| Crystal | Space group | Case | Theory | Result | expt. |
|---|---|---|---|---|---|
| ordered Ga0.5Al0.5P | I-42d | temperature: 300 | Boltzmann equation in the hybrid HSE06 | HSE06-BTE ⟨κ_l⟩ at room temperature 46.03 W/(m K); smallest principal value of the lattice thermal conductivity tensor at room temperature (HSE06) 45.6 W/(m K); ratio of maximum to minimum directional lattice thermal conductivity at room temperature from the Boltzmann transport equation with HSE06 1.03; phonon ⟨Γ/ω⟩ at room temperature (HSE06, BTE) 0.47 %; HSE06 BTE fraction of phonon thermal conductivity arising from intermode tunneling at room temperature 0.51 % | - |
| Cu2HgIn2S5 | C222_1 | temperature: 300 | Boltzmann equation in the hybrid HSE06 | HSE06-BTE ⟨κ_l⟩ at room temperature 2.09 W/(m K); smallest eigenvalue of κ_lat (HSE06, phonon BTE, T = 300 K) 1.48 W/(m K); ratio of maximum to minimum directional lattice thermal conductivity at room temperature from the Boltzmann transport equation with HSE06 1.71; mode-averaged phonon linewidth normalized by frequency at room temperature with the HSE06 hybrid functional 3.1 %; relative coherence contribution to the lattice thermal conductivity at room temperature (HSE06) 8.35 % | - |
| Mg3ZnTe4 | P-43m | temperature: 300 | Boltzmann equation in the hybrid HSE06 | HSE06-BTE ⟨κ_l⟩ at room temperature 11.29 W/(m K); smallest eigenvalue of κ_lat (HSE06, phonon BTE, T = 300 K) 11.29 W/(m K); ratio of maximum to minimum directional lattice thermal conductivity at room temperature from the Boltzmann transport equation with HSE06 1.00; phonon ⟨Γ/ω⟩ at room temperature (HSE06, BTE) 0.97 %; HSE06 BTE fraction of phonon thermal conductivity arising from intermode tunneling at room temperature 1.05 % | - |
| FeSi-type ruthenium monosilicide | P2_13 | temperature: 300 | Boltzmann equation in the hybrid HSE06 | HSE06-BTE ⟨κ_l⟩ at room temperature 19.62 W/(m K); smallest eigenvalue of κ_lat (HSE06, phonon BTE, T = 300 K) 19.62 W/(m K); ratio of maximum to minimum directional lattice thermal conductivity at room temperature from the Boltzmann transport equation with HSE06 1.00; phonon ⟨Γ/ω⟩ at room temperature (HSE06, BTE) 0.54 %; HSE06 BTE fraction of phonon thermal conductivity arising from intermode tunneling at room temperature 0.49 % | - |
| LiCuO2 | P63/m | temperature: 300 | Boltzmann equation in the hybrid HSE06 | HSE06-BTE ⟨κ_l⟩ at room temperature 25.62 W/(m K); smallest eigenvalue of κ_lat (HSE06, phonon BTE, T = 300 K) 2.49 W/(m K); ratio of maximum to minimum directional lattice thermal conductivity at room temperature from the Boltzmann transport equation with HSE06 28.88; phonon ⟨Γ/ω⟩ at room temperature (HSE06, BTE) 1.97 %; HSE06 BTE fraction of phonon thermal conductivity arising from intermode tunneling at room temperature 1.62 % | - |
| zinc-blende CdTe | F-43m | temperature: 300 | Boltzmann equation in the hybrid HSE06 | HSE06-BTE ⟨κ_l⟩ at room temperature 6.83 W/(m K); smallest principal value of the lattice thermal conductivity tensor at room temperature (HSE06) 6.83 W/(m K); ratio of maximum to minimum directional lattice thermal conductivity at room temperature from the Boltzmann transport equation with HSE06 1.00; phonon ⟨Γ/ω⟩ at room temperature (HSE06, BTE) 2.19 % | thermal conductivity = 0.06 W/(cm K) (300 K) |
| AgIn2AsTe2 | I-4m2 | temperature: 300 | Boltzmann equation in the hybrid HSE06 | HSE06-BTE ⟨κ_l⟩ at room temperature 2.69 W/(m K); smallest eigenvalue of κ_lat (HSE06, phonon BTE, T = 300 K) 1.72 W/(m K); ratio of maximum to minimum directional lattice thermal conductivity at room temperature from the Boltzmann transport equation with HSE06 1.84; phonon ⟨Γ/ω⟩ at room temperature (HSE06, BTE) 2.80 %; HSE06 BTE fraction of phonon thermal conductivity arising from intermode tunneling at room temperature 3.00 % | - |
| BaTa2O6 | Cmcm | temperature: 300 | Boltzmann equation in the hybrid HSE06 | HSE06-BTE ⟨κ_l⟩ at room temperature 2.65 W/(m K); smallest eigenvalue of κ_lat (HSE06, phonon BTE, T = 300 K) 1.40 W/(m K); ratio of maximum to minimum directional lattice thermal conductivity at room temperature from the Boltzmann transport equation with HSE06 3.59; phonon ⟨Γ/ω⟩ at room temperature (HSE06, BTE) 3.74 %; HSE06 BTE fraction of phonon thermal conductivity arising from intermode tunneling at room temperature 29.27 % | - |
| Ca2Te7O16 | C2 | temperature: 300 | Boltzmann equation in the hybrid HSE06 | HSE06-BTE ⟨κ_l⟩ at room temperature 0.68 W/(m K); smallest eigenvalue of κ_lat (HSE06, phonon BTE, T = 300 K) 0.54 W/(m K); ratio of maximum to minimum directional lattice thermal conductivity at room temperature from the Boltzmann transport equation with HSE06 1.55; phonon ⟨Γ/ω⟩ at room temperature (HSE06, BTE) 5.48 %; HSE06 BTE fraction of phonon thermal conductivity arising from intermode tunneling at room temperature 51.29 % | - |